Rb6AlSb3 (P21/m) by r2SCAN+rVV10 => barycentre of the filled part of the Sb 5p band referenced to the valence band edge Ev -1.08 eV
strontium zincate (Pnma) by r²SCAN => density ρ 5.58 g/cm3, decomposition energy ΔEd (compound minus competing phases) -13 meV per atom, cohesive energy 4.54 eV atom⁻¹
SrFe3(P2O7)2(100) slab (P21/c), terminated by O (out of PO), with half a plane of Sr, P (out of PO) and O beneath by r2SCAN+U => γ_surf 0.8 J m-2
Sc5Sb3 (Pnma) by r²SCAN => Sc 3d partial density of states at the Fermi level per eV per Sc atom 0.85, Sb 5s partial density of states at the Fermi level per eV per Sb atom 0.004, Sb 5p partial density of states at the Fermi level per eV per Sb atom 0.057
MgAl2GeN4 (I-42m) by r²SCAN => per-axis u_rms of N at T = 0 K 4.8 pm, per-axis u_rms of N at T = 300 K 6.1 pm, per-axis u_rms of Mg at T = 0 K 4.7 pm, per-axis u_rms of Mg at T = 300 K 6.5 pm, per-axis u_rms of Al at T = 0 K 4.2 pm, per-axis u_rms of Al at T = 300 K 5.7 pm
PbBrF (P4/nmm) by r²SCAN => mean Pb on-site force constant 63 N/m, mean Br on-site force constant 42 N/m, mean F on-site force constant 48 N/m
ScSbTe3 (P3m1), temperature: 300 by Boltzmann equation in r2SCAN+rVV10 => directionally averaged lattice thermal conductivity κL at 300 K from the r2SCAN phonon BTE 2.77 W m⁻¹ K⁻¹, lattice thermal conductivity along the least conductive direction at 300 K (dispersion-corrected r2SCAN) 0.74 W m⁻¹ K⁻¹, max-to-min anisotropy ratio of the phonon thermal conductivity at 300 K from r²SCAN BTE calculations 5.14, mean relative phonon linewidth at 300 K (dispersion-corrected r2SCAN) 1.8 %, wave-like tunneling fraction of the lattice thermal conductivity at 300 K from the Boltzmann transport equation with r2SCAN 1.91 %
MgRh2S4 (Fd-3m) by HSE06 => calculated bandgap energy 2.2 eV
Ca2YZn2 (P4/mbm) by r²SCAN => bare conduction-electron plasma energy Ep 3.06 eV, minimum unscreened ħω_p over polarizations 2.41 eV, lowest plasmon energy 11.03 eV, plasmonic figure of merit −ε′/ε″ at 633 nm 0.76, solar absorptance αs (opaque) 36 %, visible transmittance T_vis at a film thickness of 10 nm 35 %
silver(I) tellurite (P21/c), wavelength: 355, thickness: 2000, diameter: 50, bias: 3, gap: HSE06, bands: semilocal, electron mobility: 40 by AMSET (on r2SCAN's bands) (remark: with an input set by hand) => hole drift mobility in the photodiode 1.7 cm²/(V s)
Sc3TiP2 (P63/mmc), under 6 GPa pressure by LAK => DOS within ~0.4 eV of EF 0.634 states/eV per atom
In2Ti2O7 (C2/m) by HSE06 => calculated bandgap energy 4.9 eV
DyYN2 (P4/mmm) by r²SCAN => V/N 15 Å3/atom
Cu3SiS4 (I-42m) by r²SCAN => ħω_p 2.54 eV, √⟨v_F²⟩ 2.20 ×10⁵ m/s, electrical resistivity times electron MFP 18.7 ×10⁻¹⁶ Ω m², minimum plasma energy ħω_p 2.44 eV, maximum plasma energy ħω_p 2.58 eV, resistivity × MFP along the best axis 16.8 ×10⁻¹⁶ Ω m²
W2Al(11-20) slab (P-3m1), t_film = 13.3 Å by PBEsol => DOS within ~0.2 eV of EF 0.653 states/eV per atom
Ra(H2PO2)2 (Ccce) by r2SCAN+rVV10 shifted to the HSE06 gap => refractive index n (λ → ∞) 1.64, clamped-ion dielectric permittivity ε(∞) 2.70, real part of the complex refractive index at 589 nm 1.66, birefringence in the long-wavelength limit 0.014, refractive-index anisotropy at 589 nm 0.014, reciprocal dispersive power 58
RbGdW2O8 (C2/c) by r²SCAN => Gd-projected spin moment magnitude from a calculation with spin-orbit coupling 6.84 Bohr magnetons
BaIr2Sb2 (I4/mmm) by HSE06 => wavenumber of the lowest-lying optical phonon at the Brillouin zone centre (negative if imaginary) 72.36 cm-1
V12Co3Ni (Pmmm) by r²SCAN => mean Bader effective charge QB of V 0.53 e, mean Bader effective charge QB of Co -1.62 e, mean Bader effective charge QB of Ni -1.53 e
Mg4ZrN4 (P-1), holes by HSE06 with spin–orbit coupling => maximum power factor divided by relaxation time at 300 K 9.6 ×10¹⁰ W/(m K² s), maximum power factor divided by relaxation time at 600 K 15 ×10¹⁰ W/(m K² s), maximum power factor divided by relaxation time at 900 K 18 ×10¹⁰ W/(m K² s)
Ca4Au5Zn2 (P2/m) by r²SCAN => bare conduction-electron plasma energy Ep 4.56 eV, minimum unscreened ħω_p over polarizations 4.07 eV, lowest plasmon energy 10.12 eV, plasmonic figure of merit −ε′/ε″ at 633 nm 0.88, solar absorptance αs (opaque) 32 %, visible transmittance T_vis at a film thickness of 10 nm 39 %
Y3RhIn5 (P-62m) by r²SCAN => Y 4d partial density of states at the Fermi level per eV per Y atom 0.45, Rh 4d partial density of states at the Fermi level per eV per Rh atom 0.23, In 5s partial density of states at the Fermi level per eV per In atom 0.022, In 5p partial density of states at the Fermi level per eV per In atom 0.21
C14H16AlNS2 (P-1) by r2SCAN+rVV10 => 2p orbital population per C atom (occupied states) 3.0, barycentre of the filled part of the C 2p band referenced to the valence band edge Ev -4.17 eV, 3p orbital population per S atom (occupied states) 3.7, barycentre of the filled part of the S 3p band referenced to the valence band edge Ev -3.70 eV
ZrTiPt6 (P63/mmc) by r²SCAN => Zr 4d partial density of states at the Fermi level per eV per Zr atom 0.058, Ti 3d partial density of states at the Fermi level per eV per Ti atom 0.29, Pt 5d partial density of states at the Fermi level per eV per Pt atom 0.079